DFT results

Q: What does r2SCAN+rVV10 give for the rock-salt PaN(111)/InSe(0001) (P-6m2) interface (remark: this method failed a lab check: work of separation)?
A: The work of separation per unit area is 2.05 J/m2.

Q: What does r2SCAN+rVV10 give for Ba(110) on a TaB(101) (CrB structure) substrate?
A: The interface separation energy is 1.70 J/m2, the work of adhesion (limited to the metal's work of cohesion) is 0.80 J/m2, the equilibrium contact angle is 0 deg and the interfacial separation is 2.47 Å.

Q: What does r2SCAN+rVV10 give for Ni(111) on a ScPO4(100) (zircon structure) substrate (remark: this method failed a lab check: a work of adhesion's change between two substrates)?
A: The interface separation energy is 0.86 J/m2, the work of adhesion (limited to the metal's work of cohesion) is 0.86 J/m2 and the equilibrium contact angle is 131 deg.

Task: estimate the r2SCAN+rVV10 result for Au(111) on a Ta2O5(110) (B-type pentoxide structure) substrate (remark: this method failed a lab check: a work of adhesion's change between two substrates).
Answer: interface separation energy 0.76 J/m2, work of adhesion (limited to the metal's work of cohesion) 0.76 J/m2 and equilibrium contact angle 112 deg

Q: What does r2SCAN+rVV10 give for Ag(001) on MoSi-ended Mo5Si3(110) (W5Si3 structure)?
A: The interface separation energy is 2.67 J/m2, the work of adhesion (limited to the metal's work of cohesion) is 2.59 J/m2, the equilibrium contact angle is 0 deg and the interfacial separation is 2.05 Å.

Task: estimate the r2SCAN+rVV10 result for the fcc Pt(111)/emplectite BiCuS2(001) interface (remark: this method failed a lab check: work of separation).
Answer: work of separation per unit area 1.40 J/m2

Task: estimate the r2SCAN+rVV10 result for a bilayer of TaSe2 (remark: this method failed a lab check: work of separation).
Answer: separation energy per unit area 0.358 J/m2

Task: estimate the r2SCAN+rVV10 result for Nb(110) on a VSi-ended V3Si(001) (A15 structure) substrate.
Answer: interface separation energy 4.57 J/m2, work of adhesion (limited to the metal's work of cohesion) 4.57 J/m2, equilibrium contact angle 32 deg and interfacial separation 2.15 Å

Q: What does r2SCAN+rVV10 give for C2/c Bi2Se3O10(110) on I4/mmm BaO2(001)?
A: The work of separation per unit area is 0.39 J/m2, the minimum interfacial distance is 2.21 Å and the interface dipole potential is 1.02 eV.

Task: estimate the r2SCAN+rVV10 result for P4/mmm TiAl(101) on F-43m BeS(110) (remark: this method failed a lab check: work of separation).
Answer: work of separation per unit area 1.30 J/m2

Q: What does r2SCAN+rVV10 give for the fcc Ag(100)/bcc Nb(100) interface, fit 3?
A: The work of separation per unit area is 2.66 J/m2, the minimum interfacial distance is 2.76 Å and the contact potential Vc is 0.652 eV.

Task: estimate the r2SCAN+rVV10 result for the cubic InP(110)/vacancy-ordered double perovskite Cs2ZrCl6(110) interface.
Answer: work of separation per unit area 0.134 J/m2, minimum interfacial distance 2.92 Å and interface dipole potential 0.518 eV